Calculated properties

Task: estimate the PBEsol result for Sc3CoAl3Sn2 (space group P-62m).
Answer: resistivity at 300 K 26.6 μΩ cm

Task: estimate the r2SCAN result for ScAlCO (space group R-3m).
Answer: vibrational free energy (50 K) 78 meV/atom, vibrational free energy (100 K) 77 meV/atom, vibrational free energy (200 K) 72 meV/atom, vibrational free energy (298 K) 60 meV/atom, vibrational free energy (600 K) -9 meV/atom and vibrational free energy (1000 K) -155 meV/atom

Task: estimate the r2SCAN result for KAg3O2 (space group Ibam).
Answer: electron mass (along c) 0.84 m_e, electron mass (along b) 1.2 m_e and electron mass (along a) 1.7 m_e

Q: What does r²SCAN with HSE06 band edges give for an Y_i center in YAG (Y3Al5O12) (space group Ia-3d) (at the allowed chemical potentials that minimize its formation energy)?
A: The formation energy with Fermi level at valence band top (charge +3) is -6.94 eV, the formation energy with Fermi level at valence band top (charge +2) is -2.19 eV and the formation energy with Fermi level at valence band top (charge 0) is 9.30 eV.

Task: estimate the r2SCAN result for In2Mo3O12 (space group Pbcn).
Answer: volume 18.5 Å³/atom

Q: What does r²SCAN+rVV10 give for Cs2Zn3S4 (space group Ibam)?
A: The bulk over shear modulus is 1.73, the longitudinal sound speed is 3.82 km/s, the transverse sound speed is 2.18 km/s, the mean sound speed is 2.42 km/s, the Debye temperature is 247 K and the minimum lattice thermal conductivity is 0.53 W/(m K).

Q: What does r2SCAN give for CsAsF4 (space group P21)?
A: The highest mode slope is 3.4 cm-1/GPa, the highest mode Gruneisen parameter is 0.07, the least Gruneisen parameter of modes from 50 cm-1 is -0.15 and the bulk modulus is 14 GPa.

Q: What does r²SCAN shifted to the HSE06 gap give for Fr2Na2IrO4 (space group C2/m)?
A: The refractive index at 589 nm (at 33° from c) is 2.06, the refractive index at 589 nm (at 35° from b) is 2.15 and the refractive index at 589 nm (at 10° from a) is 2.22.

Q: What does r²SCAN+rVV10 give for Re(0001) on top of SrO2(001)?
A: The shortest distance across is 2.01 Å and the interface dipole is -0.291 eV.

Task: estimate the r²SCAN+rVV10 result for non-crystalline Ge–Se–S (14 at.% Ge, 36 at.% Se and 50 at.% S) (remark: a learned potential made the glass; its conductivities tend to be high).
Answer: Cahill-Pohl minimum thermal conductivity at 300 K 0.28 W/(m K), Cahill-Pohl minimum thermal conductivity at high temperature 0.28 W/(m K), longitudinal speed of sound 2.26 km/s and transverse speed of sound 1.23 km/s

Q: What does HSE06 give for BiRuO4 (space group Pc)?
A: The theoretical least direct gap is 1.45 eV.

Task: estimate the optB86b-vdW result for PtGaSi (space group P4/nmm).
Answer: density of states within about 0.2 eV of the Fermi level 0.331 states/eV per atom

Task: estimate the PBEsol result for Cu3Ag3In2 (space group R-3m) (2/2 superlattice).
Answer: volume 15.8 Å³/atom

Q: What does r2SCAN give for RhIrP (space group F-43m)?
A: The colour CIELAB (L*) is 74, the colour CIELAB (a*) is 1, the colour CIELAB (b*) is -5 and the colour CIELAB (C*) is 5.

Q: What does r2SCAN give for AgAu2Sn3 (space group Pnma)?
A: The formation energy is -0.04 eV/atom.

Q: What does r²SCAN+D3(BJ) give for orpiment (As2S3) (space group P21/c) (-2% biaxial strain in the (010) plane)?
A: The hole mass (harmonic mean over directions) is 0.922 m_e, the energy relative to the unstrained cell is 5.574 meV/atom and the mean in-plane stress, positive in tension is -1.880 GPa.

Q: What does r2SCAN give for BaAu2GeS4 (space group I222)?
A: The refractive indices for light polarised (along a) is 2.642, the refractive indices for light polarised (along b) is 2.461 and the refractive indices for light polarised (along c) is 2.391.

Q: What does r2SCAN give for Sc3MgN (space group Cm)?
A: The plasma frequency is 2.03 eV, the rms Fermi velocity is 2.01 ×10⁵ m/s, the resistivity times mean free path is 25.8 ×10⁻¹⁶ Ω m², the lowest plasma frequency is 1.08 eV, the highest plasma frequency is 2.55 eV and the resistivity times mean free path along best axis is 17.2 ×10⁻¹⁶ Ω m².

Task: estimate the r²SCAN+rVV10 result for AlSiTe (space group R-3m) (at T = 300 K).
Answer: median speed (heat carriers along the worst direction) 0.79 km/s and median lifetime (heat carriers along the worst direction) 86 ps

Task: estimate the HSE06 + SOC result for holes in chalcopyrite AgGaSe2 (space group I-42d).
Answer: Seebeck coefficient at 300 K (doping 1e+18 per cm³) 430 μV/K, Seebeck coefficient at 300 K (doping 1e+19 per cm³) 246 μV/K, Seebeck coefficient at 300 K (doping 1e+20 per cm³) 114 μV/K and Seebeck coefficient at 300 K (doping 1e+21 per cm³) 56 μV/K

Q: What does r2SCAN give for AlCrVO7 (space group P-1)?
A: The magnetic moment is 0.00 μB/atom.

Q: What does HSE06 + SOC give for electrons as charge carriers in K2Pt(CN)6 (space group P-31m) (remark: The electrons are so heavy that they may hop rather than move in bands, which the calculation assumes)?
A: The Seebeck coefficient at 900 K (doping 1e+18 per cm³) is -799 μV/K, the Seebeck coefficient at 900 K (doping 1e+19 per cm³) is -600 μV/K, the Seebeck coefficient at 900 K (doping 1e+20 per cm³) is -401 μV/K and the Seebeck coefficient at 900 K (doping 1e+21 per cm³) is -197 μV/K.

Q: What does r2SCAN give for YZrF7 (space group P21) (remark: signs depend on the cell's orientation)?
A: The Pockels coefficient (r22) is 0.60 pm/V, the Pockels coefficient (r12) is -0.23 pm/V, the Pockels coefficient (r32) is 0.22 pm/V, the Pockels coefficient (r43) is 0.10 pm/V, the Pockels coefficient (r52) is 0.09 pm/V and the Pockels coefficient (r41) is -0.05 pm/V.

Q: What does r²SCAN+U give for LiCrV2O7 (space group C2)?
A: The electron mass (at 12° from [10−1]) is 1.0 m_e, the electron mass (at 9° from [101]) is 6.2 m_e and the electron mass (along b) is 8.2 m_e.